Calculated properties

Zr4IrAg [No. 123] | r2SCAN | Drude plasma frequency: 3.42 eV | rms Fermi velocity ⟨v_F²⟩^(1/2): 3.78 ×10⁵ m/s | product of resistivity and mean free path: 17.3 ×10⁻¹⁶ Ω m² | minimum unscreened plasma frequency: 2.24 eV | max. plasma freq.: 3.88 eV | resistivity × MFP along the best axis: 13.6 ×10⁻¹⁶ Ω m²
CuInSiTe4 [No. 82] | SevenNet-0 (machine-learned potential) | Voigt–Reuss–Hill shear modulus: 8.71 GPa | Hill-averaged Young's modulus: 23.45 GPa | elastic stiffness constant C11: 31.15 GPa | elastic stiffness constant C12: 20.31 GPa | elastic stiffness constant C13: 22.98 GPa | elastic stiffness constant C33: 36.47 GPa